Calculated properties

CoCu2Ni [Cmmm, #65] was studied in LDA (remark: another spin order may be lower), where its net moment equals 2.01 μB/formula unit.
O6SbSr2Y [P21/c, #14] was studied in HSE, where its net moment equals 0.00 μB/formula unit.